PBEsol predicts that rhombohedral As2Cu4Sr [#166] has a conventional cell volume (hexagonal axes) of 347.3 Å³ and a number of formula units Z of 3. HSE06 predicts that orthorhombic ordered Cs1.5Rb0.5Se [#72] has a unit cell volume of 1168 Å³, a number of atoms in the cell of 24 and a volume per atom of 48.66 Å³. PBEsol gives triclinic ordered Cs0.5Rb0.5SiH2 [#1] a cell volume of 192.1 Å³, a number of atoms in the cell of 8 and a volume per atom of 24.02 Å³. PBE predicts that rock-salt InSe [Fm-3m] has a volume of the conventional unit cell (8 atoms) of 206.3 Å³ and a volume per atom of 25.79 Å³. rMS-RPBEl predicts that tetragonal CaCdMg2Se2Te2 [#139] has a cell volume V (Z = 2) of 421.2 Å³ and a volume per atom of 26.33 Å³. r²SCAN+rVV10 predicts that monoclinic AsRbS2 [#15] has a cell volume of 487.0 Å³ and a number of formula units Z of 4. r2SCAN predicts that tetragonal Cd4Ge2La2Ni [#139] has a volume of the unit cell of 420.8 Å³ and a number of formula units Z of 2. PBEsol gives rhombohedral Cs3PSe3 [#160] a conventional cell volume (hexagonal axes, 21 atoms) of 755.8 Å³. r²SCANh predicts that triclinic Al7LuO44Te16 [#1] has a unit cell volume of 1000 Å³ and a number of atoms in the cell of 68. optB88-vdW gives IrIn2 [Fddd] a volume of the unit cell (48 atoms) of 994.0 Å³. r²SCANh gives Heusler AlRu2Ta [#225] a volume of the conventional unit cell of 230.4 Å³, a number of formula units Z of 4 and a volume per atom of 14.40 Å³. rev-vdW-DF2 gives TaI2ClF6 [C2/c] a volume of the unit cell (40 atoms) of 902.4 Å³ and a volume per atom of 22.56 Å³.